DFT results

At the r²SCAN+rVV10 level, EuLiRb2I6 [Fm-3m, #225] shows a density of states at the Fermi level with spin-orbit coupling of 0.67 per eV per atom.
At the r²SCAN level, Al2Nb3Ti3 [Pmmm, #47] shows a ρλ along the worst axis of 28.0 ×10⁻¹⁶ Ω m² and a current spin polarisation P of 2 %.
According to r²SCAN+rVV10, Sn2KBr5 [I4/mcm, #140] has a conduction-band effective mass parallel to the ab plane of 0.29 m0 and an electron effective mass along [001] of 49 m0.
According to r²SCAN+rVV10 with HSE06 band edges, a missing C atom in C20H10F2N2O2 [P-1, #2] (site 2i at 0.31 0.57 0.87, in equilibrium with the phases into which the crystal would decompose) has an energy of formation for net charge +1 with the electron chemical potential at the VBM of 1.16 eV, an energy of formation for net charge 0 with the electron chemical potential at the VBM of 0.82 eV and an energy of formation for net charge -1 with the electron chemical potential at the VBM of 4.93 eV.
At the HSE06 level, Sr on Ag's site in Ag2CdZn3Ga2S8 [P1] (site 1a at 0.49 0.32 0.52) shows a trap level E_t − E_v (+/0) of 2.63 eV and a trap depth E_c − E_t (+/0) of 0.04 eV.
At the r²SCAN level, the (100) surface of anosovite-type tritantalum pentanitride (terminated by Ta3N5 over Ta3N5) shows a perpendicular relaxation of the outermost tantalum atoms away from the slab's central plane of -0.13 angstrom.
According to r²SCAN, Pt4PdCo4 [I4/mmm, #139] has a Drude plasma frequency of 5.46 eV, a r.m.s. Fermi speed of 4.63 ×10⁵ m/s, a ρ_0 × λ of 9.40 ×10⁻¹⁶ Ω m², a minimum unscreened plasma frequency of 5.28 eV, a maximum Drude plasma frequency of 5.80 eV and a product of resistivity and electron mean free path along the most favourable axis of 7.91 ×10⁻¹⁶ Ω m².
According to r²SCAN, Sc5CoGa2 [Pbam] has a density of electronic states at ε_F of 0.44 per eV per atom.
At the r²SCAN level, Zn6TiSc [P-6m2, #187] shows an average Bader volume of Sc of 11.0 Å³, an average Bader volume of Ti of 11.6 Å³ and an average Bader volume of Zn of 16.5 Å³.
At the r²SCAN level, ordered K0.5Na0.5AgNO3F [Imm2, #44] shows a magnetic moment of 0.0 Bohr magnetons per atom.
At the r²SCAN+rVV10 level, UCs2Sb2S6 [C2/m, #12] shows an energy above the convex hull of 138 meV per atom, a cohesion energy of 3.88 eV/atom, a mass density of 4.24 g/cc and a formation energy with SOC of -1.016 eV/atom.
According to r²SCAN+rVV10, fcc Pd(110) on an emplectite BiCuS2(100) substrate, coincidence cell 2 (remark: this method failed a lab check: work of separation) has a work of separation (WoS) of 2.42 J/m2.
According to r²SCAN, ordered Hf0.5Zr0.5O2 [P-4m2, #115] has a bulk elastic modulus of 195 GPa.
According to r²SCAN, NbRuIrCo [Pmmm] (+1.6% biaxial strain in the (001) plane) (remark: without LO-TO splitting) has a highest Γ-point phonon frequency of 196 cm⁻¹.
According to r²SCAN+rVV10, bismuthyl nitrate [Aem2, #39] has a computed minimum direct energy gap of 3.40 eV and a computed E_gap with SO coupling of 2.84 eV.
According to Stillinger-Weber (force field), ordered Cd0.6Hg0.4S [R3m, #160] (-2% uniaxial strain along [0001]) has a lowest ω_opt(Γ) (< 0 if imaginary) of 40.78 cm⁻¹.
According to r²SCAN, YbO(OH) [P21/m] has a magnetic moment of 0.0 Bohr magnetons per atom.
At the r²SCAN+U level, CuPbCa2F8 [P-1, #2] shows a n(F 2p) per atom summed over filled states of 5.7 and a barycentre of the filled part of the F 2p band referenced to the valence band edge E_v of -3.03 eV.
At the r²SCAN+rVV10 level, NbZrSe3Te [Pm, #6] shows a computed energy gap of 0.0 eV.
According to derived from HSE06, and from the study of doping limits (r²SCAN, against HSE06's band edges), ordered Mg0.75Hg0.25Te [I-42m, #121] has a doping-limit window width of 1.73 eV.
According to r²SCAN, Zr2O [Pnnm] has a bulk elastic modulus of 165 GPa.
According to r²SCAN+rVV10, the (011) surface of K2Ag(HF2)I2 [C2221] has a surface energy per unit area of 0.2 J/m2.
At the r²SCAN level, the (001) surface of Zn2Er [Imma, #74] (terminated by 2 Zn over Er) shows a vacuum work function of 4.2 eV.
At the r²SCAN+rVV10 level, the (130) surface of MgBa2As2 [Cmc2_1, #36] (terminated by Ba over Mg) shows a half the trace of the surface stress tensor (tensile positive) of 0.5 N/m.